First-principles data

Task: estimate the r²SCAN+D3(BJ) result for C20H10N2 (P-1).
Answer: cell volume (Z = 2) 636.4 Å³

Task: estimate the r²SCAN result for CrMnSi4 (P6222).
Answer: volume of the conventional unit cell (36 atoms) 417.6 Å³

Q: What does BEEF-vdW give for C3Hf2Ta (I4/mmm)?
A: The cell volume V (Z = 2) is 144.5 Å³.

Task: estimate the MACE-MPA-0 (machine-learned potential) result for Al2O6SnZn (R3).
Answer: conventional cell volume (hexagonal axes) 303.8 Å³, number of formula units Z 3 and volume per atom 10.13 Å³

Task: estimate the AM05 result for CsRbK4Te2H2 (I4/mmm).
Answer: cell volume V (20 atoms) 660.7 Å³

Task: estimate the GGA-PBEsol result for AlO3Ti (R-3).
Answer: volume of the unit cell (hexagonal axes) 284.8 Å³ and number of formula units Z 6

Q: What does GGA-PBEsol give for NaO2RbZn (I4mm)?
A: The unit cell volume is 194.6 Å³ and the number of formula units Z is 2.

Task: estimate the DFT-LDA result for Cd2Zn (I4/mmm).
Answer: unit cell volume (6 atoms) 108.6 Å³

Task: estimate the MACE-MPA-0 (machine-learned potential) result for LuGaGe (Imma).
Answer: cell volume V 236.2 Å³ and number of atoms in the cell 12

Task: estimate the r²SCAN+rVV10+SOC result for 1T-NbS2.
Answer: conventional cell volume (Z = 1) 58.41 Å³

Q: What does GGA-PBEsol give for AsTa (F-43m)?
A: The unit-cell volume (8 atoms) is 189.3 Å³ and the volume per atom is 23.66 Å³.

Q: What does BLYP give for alpha-Cl9Cs3Sb2 (P321)?
A: The cell volume is 562.9 Å³ and the number of formula units Z is 1.

Q: What does r²SCAN give for gamma-H3NiZr?
A: The conventional cell volume is 157.6 Å³ and the number of formula units Z is 4.

Task: estimate the GGA-PBEsol result for CLi (P-6m2).
Answer: unit-cell volume 15.63 Å³ and number of formula units Z 1

Task: estimate the r²SCAN result for AlHfPt6 (P4/mmm).
Answer: conventional cell volume (8 atoms) 123.3 Å³

Task: estimate the GGA-PBEsol result for AlNiP (F-43m).
Answer: cell volume 159.9 Å³, number of formula units Z 4 and volume per atom 13.33 Å³